Computed values

1. ScSnIO6 in P312: PBEsol unit cell volume (Z = 1) 126.6 Å³
2. ZnIn₂GeO₆ in R3: r2SCAN unit cell volume (hexagonal axes) 335.6 Å³, number of formula units Z 3, volume per atom 11.19 Å³
3. Cr-Ir-Rh-Pd compound CrIr₅RhPd in P4/mmm: PET-OMat-S (machine-learned potential) unit cell volume 113.1 Å³, number of formula units Z 1
4. Zr₅Sn₃C (zirconium tin carbide) in P6₃/mcm: r2SCAN unit cell volume 364.3 Å³, number of atoms in the cell 18, volume per atom 20.24 Å³
5. Cu₃NiBr₈ (copper nickel bromide) in C2/m: r2SCAN+U+rVV10 unit cell volume 583.2 Å³, number of formula units Z 2, volume per atom 24.30 Å³
6. CuVS₃ (copper vanadium sulfide) in Pnma: r2SCAN unit cell volume 360.8 Å³, number of atoms in the cell 20
7. Ni-Cu-Al compound Ni₂CuAl₂ in P3m1: HSE12s unit cell volume (Z = 1) 65.55 Å³
8. CsYSe₂ (cesium yttrium selenide) in P3̄m1: PET-OMAD-S+D3(BJ) (machine-learned potential) unit cell volume 120.3 Å³, number of formula units Z 1, volume per atom 30.06 Å³
9. L10 MnPd in P4/mmm: PBE unit cell volume 29.53 Å³, number of atoms in the cell 2
10. Ni₄BC in I422: PET-OMat-S (machine-learned potential) unit cell volume (Z = 2) 104.5 Å³
11. Sc5Co4Ru in P4/mmm: r2SCAN unit cell volume (10 atoms) 156.9 Å³, volume per atom 15.69 Å³
12. Mn2VTe5 in C2/m: r2SCAN+rVV10 unit cell volume (32 atoms) 833.0 Å³
13. Cu₂InAlS₂Se₂ in P1: PBEsol unit cell volume 166.9 Å³, number of atoms in the cell 8
14. NaCo2In9 in P6/mmm: r2SCAN unit cell volume 277.0 Å³, number of formula units Z 1, volume per atom 23.08 Å³
15. BaSrFe2O5 in C2: r2SCAN+rVV10 unit cell volume 270.2 Å³, number of formula units Z 2
16. Li2ZnSiTe4 in I-4: PET-OMat-S+D3(BJ) (machine-learned potential) unit cell volume 449.6 Å³, number of formula units Z 2
17. In₆PAs₂Sb₃ in P3m1: PBEsol unit cell volume (Z = 1) 370.3 Å³, volume per atom 30.85 Å³
18. Mg5Cd in P-62m: RPBE unit cell volume (Z = 1) 136.5 Å³
19. Nb₄TaC₅ (niobium tantalum carbide) in I4/m: r2SCAN unit cell volume 224.5 Å³, number of formula units Z 2
20. Sc-In-Ga compound Sc₅In₄Ga in P4/mmm: PBEsol unit cell volume 208.8 Å³, number of formula units Z 1
21. MgBi2O4 in C2/m: HSE06 unit cell volume (Z = 2) 205.1 Å³
22. FrRb3Te2 in P-4m2: PET-MAD-S 1.6 (machine-learned potential) unit cell volume (Z = 1) 325.0 Å³
23. GaAlP₂ (gallium aluminum phosphide) in P4̄m2: LDA unit cell volume 160.3 Å³, number of formula units Z 2
24. CaN₈ (calcium nitride) in I4/mmm: r2SCAN unit cell volume (18 atoms) 342.9 Å³
25. Li₂Na₂SeTe in P4mm: PBEsol+SOC unit cell volume 140.7 Å³, number of formula units Z 1
26. c-BAs: r2SCAN+rVV10 unit cell volume 108.8 Å³, number of atoms in the cell 8
27. Pb₆S₅Se in P3̄m1: PBE unit cell volume (12 atoms) 329.5 Å³
28. Lu₅ScSe₄S₄ in P1: MACE-MPA-0 (machine-learned potential) unit cell volume (14 atoms) 332.0 Å³
29. Ir-Al compound IrAl₂ in P4/mmm: PBEsol unit cell volume 50.54 Å³, number of atoms in the cell 3, volume per atom 16.85 Å³
30. AgRu in P4/mmm: SevenNet-l3i5 (machine-learned potential) unit cell volume 31.47 Å³, number of atoms in the cell 2
31. SnGeSi in P3̄m1: GFN1-xTB (tight binding) unit cell volume (6 atoms) 156.0 Å³
32. D022 TiAl₃: r2SCAN unit cell volume 125.0 Å³, number of atoms in the cell 8, volume per atom 15.63 Å³